First-principles data

Mo2Al (space group I4/mmm, no. 139) by r2SCAN meta-GGA -> volume 15.4 Å³ per atom
TlFeCO4 (space group P4/nmm) by r²SCAN+U -> volume 15.6 Å³ per atom